Simulation summary

compound & space group & method & result \\
\hline
CaPtRhO$_{6}$ & P$\bar{3}$1c & r2SCAN & unit cell volume (Z = 2) 229.9 Å³ \\
CoNi4Ag3 & P4mm & PET-OMat-S (machine-learned potential) & unit cell volume (8 atoms) 107.2 Å³ \\
NbSiC$_{2}$ & P$\bar{4}$m2 & PBEsol & unit cell volume (Z = 1) 48.90 Å³ \\
LuAP & Pmc2$_{1}$ & PBEsol & unit cell volume (Z = 2) 106.9 Å³ \\
Ni6PdPt & P4/mmm & PBE & unit cell volume 97.28 Å³; number of formula units Z 1 \\
Sc$_{6}$YN$_{7}$ & R$\bar{3}$m & LDA & unit cell volume (hexagonal axes, 42 atoms) 474.6 Å³; volume per atom 11.30 Å³ \\
Ga$_{2}$PAs & Pm & SevenNet-l3i5 (machine-learned potential) & unit cell volume (12 atoms) 265.7 Å³ \\
In$_{6}$GaSb$_{7}$ & R3 & LDA & unit cell volume (hexagonal axes) 1391 Å³; number of formula units Z 3 \\
Ni$_{5}$Ge & Cmmm & MACE-MPA-0 (machine-learned potential) & unit cell volume (12 atoms) 134.7 Å³ \\
CdIn$_{2}$GeN$_{4}$ & I$\bar{4}$ & r2SCAN & unit cell volume 229.1 Å³; number of atoms in the cell 16; volume per atom 14.32 Å³ \\
Rb$_{4}$SnO$_{4}$ & P$\bar{1}$ & r2SCAN & unit cell volume (Z = 2) 406.4 Å³ \\
Zr$_{3}$Ir$_{2}$Pd & Cmmm & r2SCAN & unit cell volume 216.1 Å³; number of formula units Z 2 \\